Within DFT-r2SCAN, the (0 0 1) facet of CaZn2Ga in Pnma is found to have a WF of 2.83 eV.

The (1 1 0) facet of Pt3Zn2 in P4/mmm (6.0 Å film) was studied in BEEF-vdW, where its WF equals 5.21 eV.

Within DFT-r2SCAN, the (20-21) surface of Fe3Ga2Ge in P6/mmm is found to have a WF of 4.49 eV.

Within r2SCAN+rVV10, the (1 0 0) facet of Y6RhTe2 in Pnma (YTe termination above Y) is found to have a WF of 3.30 eV.